| Compound | Space group | Method | Mean distance between the platinum site and the 4 closest atoms [Å] |
|---|---|---|---|
| Hf2PtSi2 | C2/m | r²SCAN | 2.442 |